Calculated properties

| crystal | symmetry | system | method | mean atomic volume [Å3/atom] |
|---|---|---|---|---|
| ordered NbCo2Al0.5Ga0.5 | P4/mmm | SL with (m, n) = (1, 1) | SCAN | 13.0 |
| LaPd6Pt6 | Immm | - | DFT (r2SCAN) | 16.8 |